DFT results

GaMg$_2$AgTe$_4$ (space group I-4); DD-RSH-CAM with spin-orbit coupling; calculated E$_{gap}$ 2.14 eV